First-principles data

With BEEF-vdW, we obtain for Sc<sub>4</sub>Ir<sub>2</sub>Au [R-3m, No. 166] a unit cell volume (hexagonal axes) of 413.6 Å³ and a number of atoms in the cell of 21.
Calculations on Hf<sub>3</sub>AlB<sub>8</sub> [P6/mmm, No. 191] with r²SCAN yield a unit cell volume (12 atoms) of 114.7 Å³.
With r2SCAN+rVV10, we obtain for Bi2SiS5 [P-1] a unit cell volume (16 atoms) of 431.5 Å³ and a volume per atom of 26.97 Å³.
Calculations on Pt<sub>3</sub>Zn [P2/m, No. 10] with r²SCAN yield a unit cell volume of 118.2 Å³, a number of formula units Z of 2 and a volume per atom of 14.77 Å³.
With GGA-PBE, we obtain for Li2TaAsO6 [R3] a unit cell volume (hexagonal axes, 30 atoms) of 294.7 Å³.
Calculations on Rb<sub>2</sub>LiNpCl<sub>6</sub> [Fm-3m, No. 225] with r2SCAN+rVV10 yield a unit cell volume (Z = 4) of 1136 Å³.
Calculations on ScPd [Pm-3m] with LAK yield a unit cell volume of 37.48 Å³ and a number of atoms in the cell of 2.
Calculations on Na<sub>3</sub>Mg<sub>2</sub>NbO<sub>6</sub> [C2/m, No. 12] with r²SCAN yield a unit cell volume (Z = 2) of 262.1 Å³.
With r²SCAN, we obtain for SrHfPtAu<sub>2</sub> [P2<sub>1</sub>/m, No. 11] a unit cell volume (80 atoms) of 1762 Å³.
Calculations on Fe<sub>7</sub>Ni [I4/mmm, No. 139] with r²SCAN yield a unit cell volume (16 atoms) of 185.9 Å³.
With r²SCAN, we obtain for ZnHfN<sub>2</sub> [I-42d, No. 122] a unit cell volume of 215.0 Å³ and a number of formula units Z of 4.
Calculations on SrCu<sub>2</sub>GeSe<sub>4</sub> [P3<sub>2</sub>21, No. 154] with MS0 (remark: doubtful: the cell isn't fully relaxed) yield a unit cell volume (Z = 3) of 580.4 Å³.
Calculations on Li2MoO4 [I-4] with r2SCANh yield a unit cell volume (14 atoms) of 184.9 Å³.
With MACE-MPA-0 (machine-learned potential), we obtain for Ti<sub>3</sub>GaAl<sub>2</sub> [P2/m, No. 10] a unit cell volume (6 atoms) of 95.81 Å³.
With MS2, we obtain for CdY<sub>2</sub>Ag [P4/mmm, No. 123] a unit cell volume (4 atoms) of 98.33 Å³.
Calculations on Pb (lead) [Fm-3m, No. 225] with PET-OMat-S (machine-learned potential) yield a unit cell volume of 130.0 Å³, a number of atoms in the cell of 4 and a volume per atom of 32.50 Å³.
Calculations on CuAlPo<sub>2</sub> [I-42d, No. 122] with r2SCAN+rVV10 yield a unit cell volume of 481.6 Å³, a number of atoms in the cell of 16 and a volume per atom of 30.10 Å³.
With HSE, we obtain for Mg<sub>2</sub>CdHgSeTe<sub>3</sub> [Pm, No. 6] a unit cell volume (8 atoms) of 261.9 Å³ and a volume per atom of 32.74 Å³.
Calculations on Rb<sub>2</sub>Li<sub>2</sub>TeSe [Imma, No. 74] with HSE yield a unit cell volume of 713.0 Å³ and a number of formula units Z of 4.
Calculations on SrPtGe<sub>2</sub> [R-3m, No. 166] with r²SCAN yield a unit cell volume (hexagonal axes) of 262.4 Å³ and a number of formula units Z of 3.
Calculations on rock-salt yttrium monoselenide with SevenNet-l3i5 (machine-learned potential) yield a unit cell volume of 193.5 Å³, a number of formula units Z of 4 and a volume per atom of 24.19 Å³.
With GGA-PBE, we obtain for CsPtGa [P4/nmm, No. 129] a unit cell volume of 227.5 Å³ and a number of formula units Z of 2.
With r2SCAN+rVV10, we obtain for MgCuP [P-62m, No. 189] a unit cell volume of 130.1 Å³ and a number of formula units Z of 3.
Calculations on RbNa<sub>2</sub>F<sub>3</sub> [Immm, No. 71] with r²SCAN yield a unit cell volume of 192.0 Å³ and a number of formula units Z of 2.
Calculations on HfZrSn<sub>2</sub>O<sub>8</sub> [Pmm2, No. 25] with AM05 yield a unit cell volume of 245.6 Å³ and a number of formula units Z of 1.
Calculations on Sc<sub>3</sub>RhPt<sub>2</sub>Sn<sub>3</sub> [P-62m, No. 189] with r²SCAN yield a unit cell volume (9 atoms) of 171.8 Å³.
With r²SCAN, we obtain for Hg<sub>2</sub>ZnS<sub>3</sub> [Imm2, No. 44] a unit cell volume (Z = 2) of 283.6 Å³.
With r²SCAN, we obtain for NbAs (niobium arsenide) [I4<sub>1</sub>md, No. 109] a unit cell volume of 140.6 Å³ and a number of formula units Z of 4.
With r²SCAN, we obtain for Zn<sub>2</sub>TiGeN<sub>4</sub> [I-4, No. 82] a unit cell volume (Z = 2) of 186.6 Å³.
With r2SCAN+rVV10, we obtain for ScAgCuIn [F-43m, No. 216] a unit cell volume of 279.1 Å³ and a number of atoms in the cell of 16.
Calculations on HgCdAsBr [Pmma, No. 51] with r2SCAN+rVV10 yield a unit cell volume (16 atoms) of 486.9 Å³.
With PBEsol+D3(BJ), we obtain for RbLi2OCl [P4/mmm] a unit cell volume (Z = 1) of 92.69 Å³.